Task: estimate the r2SCAN+rVV10 result for Zr2PN [P6_3/mmc, hexagonal].
Answer: volume of the unit cell 120.7 Å³, number of formula units Z 2 and volume per atom 15.09 Å³

Q: What does rigid-ion Morse (force field) give for GeSiO4 [P321, trigonal]?
A: The volume of the unit cell is 218.0 Å³ and the number of formula units Z is 2.